DFT results

FePt3 (Pmmm) by r2SCAN => Fermi-level density of states g(EF) in the presence of SOC 0.76 per eV per atom, E_coh with spin-orbit coupling 5.22 eV/atom
La2Ir4Ge3Sb (P-4m2) by r2SCAN => Fermi-level density of states g(EF) in the presence of SOC 0.36 per eV per atom
Ca5LaPt6 (Cmmm, no. 65) by r2SCAN => Fermi-level density of states g(EF) in the presence of SOC 0.25 per eV per atom, E_coh with spin-orbit coupling 4.69 eV/atom
Fe6IrSi (P4/mmm, no. 123) by r2SCAN => Fermi-level density of states g(EF) in the presence of SOC 0.75 per eV per atom, E_coh with spin-orbit coupling 4.97 eV/atom
Ca3WN3 (Cmcm) by r2SCAN => Fermi-level density of states g(EF) in the presence of SOC 0.32 per eV per atom, E_coh with spin-orbit coupling 5.11 eV/atom
Au5Sn (P-1, no. 2) by r2SCAN => Fermi-level density of states g(EF) in the presence of SOC 0.33 per eV per atom
Rh3PtSn2 (Pmc2_1, no. 26) by r2SCAN => Fermi-level density of states g(EF) in the presence of SOC 0.59 per eV per atom
ThCu4Si3 (P4/mmm) by r2SCAN => Fermi-level density of states g(EF) in the presence of SOC 0.25 per eV per atom
Y3Sn4 (Cmcm, no. 63) by r2SCAN => Fermi-level density of states g(EF) in the presence of SOC 0.32 per eV per atom
Ti2Ni2Ir2GaAl (P-4m2, no. 115) by r2SCAN => Fermi-level density of states g(EF) in the presence of SOC 0.33 per eV per atom
BiAs2 (C2/m, no. 12) by r2SCAN+rVV10 => Fermi-level density of states g(EF) in the presence of SOC 0.03 per eV per atom
InSnSe2 (R-3m) by r2SCAN+rVV10 => Fermi-level density of states g(EF) in the presence of SOC 0.46 per eV per atom
AgInBi (F-43m, no. 216) by r2SCAN+rVV10 => Fermi-level density of states g(EF) in the presence of SOC 0.47 per eV per atom
ScAu3Zn2 (P-3m1, no. 164) by r2SCAN => Fermi-level density of states g(EF) in the presence of SOC 0.35 per eV per atom
LiSn2SeS3 (R-3m, no. 166) by r2SCAN => Fermi-level density of states g(EF) in the presence of SOC 0.35 per eV per atom
Sr6Sn5N2 (Pmmn) by r2SCAN => Fermi-level density of states g(EF) in the presence of SOC 0.13 per eV per atom
Ti2IrPd5 (Pbam, no. 55) by r2SCAN => Fermi-level density of states g(EF) in the presence of SOC 0.44 per eV per atom
Ir2ZnAl (Fm-3m, no. 225) by r2SCAN => Fermi-level density of states g(EF) in the presence of SOC 0.24 per eV per atom, E_coh with spin-orbit coupling 5.11 eV/atom
TiAu4Zn3 (P4/mmm, no. 123) by r2SCAN => Fermi-level density of states g(EF) in the presence of SOC 0.47 per eV per atom
Hf2Ga5 (P4/mbm, no. 127) by r2SCAN => Fermi-level density of states g(EF) in the presence of SOC 0.60 per eV per atom
Y2SnSi2 (P4/mbm, no. 127) by r2SCAN => Fermi-level density of states g(EF) in the presence of SOC 0.41 per eV per atom
AmPd2Au3 (P6/mmm, no. 191) by r2SCAN => Fermi-level density of states g(EF) in the presence of SOC 0.83 per eV per atom
TaCo4Ir (F-43m, no. 216) by r2SCAN => Fermi-level density of states g(EF) in the presence of SOC 0.80 per eV per atom, E_coh with spin-orbit coupling 5.61 eV/atom
Hf3ZrBi2As2 (P3m1, no. 156) by r2SCAN => Fermi-level density of states g(EF) in the presence of SOC 0.24 per eV per atom